Simulation summary

Compound	Symmetry	Functional	Volume [Å³ per atom]
FeAu$_3$	I4/mmm, tetragonal	HSE06 hybrid DFT	17
Ga$_2$H$_2$IBr$_3$	P3m1, trigonal	rVV10	21